According to r²SCAN+rVV10, Bi₃Sc [R3̄m] has a crystal density of 9.14 g/cm3, a formation energy with respect to competing phases of 176 meV/atom, an E_coh of 3.22 eV per atom and a D(EF) of 0.02 per eV per atom.

According to r2SCAN meta-GGA, BeLi₂GeO₄ [Pmn2₁] has a crystal density of 3.59 g/cm3, a formation energy with respect to competing phases of 24 meV/atom and an E_coh of 5.12 eV per atom.

In experiments on B6As (R-3m), the density is 3.58 g/cm³ (rhombohedral). According to r2SCAN meta-GGA, boron subarsenide (B₆As) has a crystal density of 3.59 g/cm3, a formation energy with respect to competing phases of -180 meV/atom and an E_coh of 5.93 eV per atom.

According to r²SCAN+rVV10, PdCl₄ [Cmmm] has a crystal density of 3.79 g/cm3, an E_coh of 2.46 eV per atom and a D(EF) of 0.22 per eV per atom.

At the r2SCAN meta-GGA level, Ni4BeB [P4/nbm] shows a crystal density of 7.96 g/cm3, a formation energy with respect to competing phases of 33 meV/atom, an E_coh of 5.05 eV per atom and a D(EF) of 0.59 per eV per atom.

At the r²SCAN+rVV10 level, CsLiCd2Te3 [P2221] shows a crystal density of 5.22 g/cm3, a formation energy with respect to competing phases of 53 meV/atom and an E_coh of 2.65 eV per atom.

At the r2SCAN meta-GGA level, Th₅C₃H₄ [Immm] shows a crystal density of 10.15 g/cm3, an E_coh of 5.65 eV per atom and a D(EF) of 0.42 per eV per atom.

According to r2SCAN meta-GGA, OsLaGe₂ [P2₁/m] has a crystal density of 9.42 g/cm3, a formation energy with respect to competing phases of -6 meV/atom, an E_coh of 5.54 eV per atom and a D(EF) of 0.32 per eV per atom.

In the lab, K2SnBr6 (phase not stated) shows a density of 3.783 g/cm³. At the r2SCAN meta-GGA level, K2SnBr6 [P21/c] shows a crystal density of 3.70 g/cm3, a formation energy with respect to competing phases of -53 meV/atom and an E_coh of 2.80 eV per atom.

At the r2SCAN meta-GGA level, LiN [Immm] shows a crystal density of 1.94 g/cm3, an E_coh of 3.57 eV per atom and a D(EF) of 0.172 per eV per atom.

At the r2SCAN meta-GGA level, Au₂Sr [Imma] shows a crystal density of 10.79 g/cm3, a formation energy with respect to competing phases of -57 meV/atom, an E_coh of 3.67 eV per atom and a D(EF) of 0.28 per eV per atom.

According to r2SCAN meta-GGA, Ga₂Au [Fm3̄m] has a crystal density of 9.85 g/cm3, a formation energy with respect to competing phases of -79 meV/atom, an E_coh of 3.26 eV per atom and a D(EF) of 0.28 per eV per atom.

At the r²SCAN+rVV10 level, K2MoO2S2 [C2/c] shows a crystal density of 2.86 g/cm3, a formation energy with respect to competing phases of -5 meV/atom and an E_coh of 4.53 eV per atom.

At the r2SCAN meta-GGA level, Al₂NiTi [Cmcm] shows a crystal density of 4.65 g/cm3, a formation energy with respect to competing phases of 45 meV/atom, an E_coh of 4.68 eV per atom and a D(EF) of 0.46 per eV per atom.

When unstrained BaS (Fm-3m) is measured, the density is 4.35 g/cm³. According to DFT (PBEsol), rock salt BaS [Fm3̄m] (+2% equibiaxial strain in (001)) has a crystal density of 4.268 g/cm3, a mean nearest-neighbour (NN) spacing of 3.151 Å, a distance from sulfur to the closest atom in its first coordination shell of 3.151 Å, a maximum distance from S to its first-shell neighbors of 3.234 Å and a (001) out-of-plane strain of -0.623 %.

In the lab, SrWO4 (I41/a) shows a density of 6.354 g/cm³ (scheelite). According to r²SCAN+U, scheelite SrWO4 [I41/a] has a crystal density of 6.33 g/cm3 and a formation energy with respect to competing phases of -115 meV/atom.

At the DFT (PBEsol) level, CsNaCo4As4 [P4/mmm] shows a crystal density of 6.21 g/cm3 and a D(EF) of 0.38 per eV per atom.

At the r2SCAN meta-GGA level, ZrScLiO₄ [Pca2₁] shows a crystal density of 4.20 g/cm3, a formation energy with respect to competing phases of 82 meV/atom and an E_coh of 6.61 eV per atom.

At the BEEF-vdW level, EuCaNH [P6₃mc] shows a crystal density of 5.00 g/cm3.

In the lab, ScBr3 (R-3) shows a density of 3.93 g/cm³. According to r²SCAN+D4, ScBr₃ [R3̄] has a crystal density of 3.86 g/cm3 and a formation energy with respect to competing phases of -341 meV/atom.

At the r2SCAN meta-GGA level, LiNaCsCl₃ [Imm2] shows a crystal density of 2.74 g/cm3, a formation energy with respect to competing phases of 32 meV/atom and an E_coh of 3.32 eV per atom.

According to r²SCAN+rVV10, Cr₂NiSe₄ [C2/m] has a crystal density of 6.15 g/cm3, a formation energy with respect to competing phases of 0 meV/atom and an E_coh of 4.01 eV per atom.

At the DFT (PBEsol) level, Cu₃NiYLu₅ [P4mm] shows a crystal density of 9.88 g/cm3 and a D(EF) of 0.74 per eV per atom.

According to r2SCAN meta-GGA, Pd₃YH [Pm3̄m] has a crystal density of 9.58 g/cm3, a formation energy with respect to competing phases of 62 meV/atom, an E_coh of 4.45 eV per atom and a D(EF) of 0.24 per eV per atom.

At the DFT (PBE) level, Li2NiN [P6/mmm] shows a crystal density of 3.27 g/cm3, an E_coh of 3.66 eV per atom and a D(EF) of 0.34 per eV per atom.

Experiment gives BaB4O7 (monoclinic, P21/c) a density of 3.57 g/cm³ (single crystal). According to r2SCAN meta-GGA, BaB₄O₇ [Pmn2₁] has a crystal density of 4.56 g/cm3, a formation energy with respect to competing phases of -13 meV/atom and an E_coh of 6.70 eV per atom.

At the r2SCAN meta-GGA level, Os₂BaGe₂ [I4/mmm] shows a crystal density of 10.50 g/cm3, a formation energy with respect to competing phases of 167 meV/atom, an E_coh of 5.42 eV per atom and a D(EF) of 0.51 per eV per atom.

At the r2SCAN meta-GGA level, CuMnSrAs₂ [I4̄m2] shows a crystal density of 5.74 g/cm3, a formation energy with respect to competing phases of 13 meV/atom, an E_coh of 3.69 eV per atom and a D(EF) of 0.22 per eV per atom.

Measurements on MgBaGe (P4/nmm) find a density of 4.54 g/cm³ (anti-PbFCl type, directly measured density). According to r2SCAN meta-GGA, MgBaGe [P4/nmm] has a crystal density of 4.51 g/cm3, a formation energy with respect to competing phases of -102 meV/atom, an E_coh of 3.19 eV per atom and a D(EF) of 0.08 per eV per atom.

According to r²SCAN+U, VCdCs₂F₆ [Fm3̄m] has a crystal density of 5.39 g/cm3 and a formation energy with respect to competing phases of 46 meV/atom.

According to r²SCAN+U, Mn11O16 [P2] has a crystal density of 4.67 g/cm3.

According to r²SCAN+rVV10, CsLa2I4Br [I4/mcm] (no spin) has a crystal density of 5.43 g/cm3 and an E_coh of 3.82 eV per atom.